DFT results

According to DFT-PBE, Pd$_3$Rh$_3$SbBi$_5$ (Cm) has a conventional cell volume (Z = 2) of 530.6 Å³.